Computed values

## Bi4As2O3 (P-3m1)
SevenNet-l3i5+D3(BJ) (machine-learned potential) results
shear modulus (Hill average): 5.49 GPa
Young's modulus (Hill average): 16.11 GPa
elastic constant C11: 108.1 GPa
elastic constant C12: 105.0 GPa
elastic constant C13: 54.94 GPa
elastic constant C33: 89.92 GPa

## Cs2Ba2SbP (Cmm2), element: Ba
r2SCAN+rVV10, harmonic results
lowest optical phonon at Γ (negative if imaginary) by r2SCAN: 7 cm⁻¹
highest phonon at Γ without the LO shift by r2SCAN: 183 cm⁻¹
lowest phonon among the waves that double the cell (negative if imaginary) by r2SCAN: 15 cm⁻¹
most imaginary phonon (negative, or 0 if there is none) by r2SCAN: 0 cm⁻¹
top of the phonon spectrum by r2SCAN: 198 cm⁻¹
mean phonon frequency by r2SCAN: 80 cm⁻¹

## P21/m TiS3(001) on Fm-3m TmN(100)
r2SCAN+rVV10 with HSE06 band edges results
remark: 4f levels left out
valence offset (film less substrate): -0.593 eV
conduction offset (film less substrate): -0.442 eV

## Zr-Fe-Bi compound Zr5FeBi2 (#55)
r2SCAN results
mean spins within spheres (Fe): 0.84 μB

## nickel platinum germanide (Ni2PtGe) (#123)
r2SCAN results
calculated band gap: 0.0 eV

## MgLa2SiSe6 (#148)
PBEsol results
formation energy: -1.3 eV/atom

## NaTmMgCl6 (P-31c)
r2SCAN+rVV10 results
field gradient's asymmetry (Cl): 0.14
quadrupole coupling size (Cl): 10.8 MHz
highest NQR line (Cl): 5.40 MHz

## cubic barium metatitanate (#221)
r2SCAN results
electron effective mass: 0.73 m_e
measured: BaTiO3 (phase not stated): electron mass 10 m_e (smallest effective mass, slightly oxygen-deficient)

## yttrium iron oxide (Y3FeO6) (#36), at 300 kelvin
r2SCAN+U results
lattice thermal conductivity within one 100 nm grain (a): 3.3 W/(m K)
lattice thermal conductivity within one 100 nm grain (b): 2.8 W/(m K)
lattice thermal conductivity within one 100 nm grain (c): 4.6 W/(m K)

## ScInN2 (P4/nmm), -0.75% biaxial strain in the (001) plane
TPSSh results
calculated smallest direct gap: 1.339 eV

## Cu2HgSnTeS3 (I-42m), random alloy
r2SCAN+rVV10 results
mean nearest neighbour distances (Cu–Te): 2.57 Å
mean nearest neighbour distances (Cu–S): 2.30 Å
mean nearest neighbour distances (Hg–Te): 2.77 Å
mean nearest neighbour distances (Hg–S): 2.59 Å
mean nearest neighbour distances (Sn–Te): 2.73 Å
mean nearest neighbour distances (Sn–S): 2.46 Å

## rubidium copper hydride (RbCuH2) (#70)
r2SCAN results
electron effective mass: 0.43 m_e